Simulation summary

* Zn₂PtHf (space group F-43m): DFT-r2SCAN unscreened plasma energy of free electrons 3.58 eV, lowest plasmon 14.09 eV, plasmonic quality −ε1/ε2 at 633 nm 0.32, sunlight absorbed by an opaque piece 47 %, daylight through a 10 nm film 33 %, mean interband ε2 from 800 to 2500 nm 24